Calculated properties

NiTa2O6 (P42/mnm), Cr substituting for Ni, 12.5% Cr by hybrid DFT (HSE06) (remark: doubtful: the moment doesn't fit the electron count, so bands are partly filled on this k-mesh) → calculated widest gap near the Fermi level 3.858 eV, calculated gap between filled and empty levels 0.000 eV, net spin moment of the cell 16.25 μB, largest spin moment on one atom 2.670 μB
rhombohedral Ba2IrNiZn6 (#166) by DFT (r2SCAN) → volume 21.5 Å³/atom